First-principles data

When Y8Sc23TcO48 in P2 is calculated with DFT (r2SCAN), the unit cell volume (Z = 1) is 1008 Å³.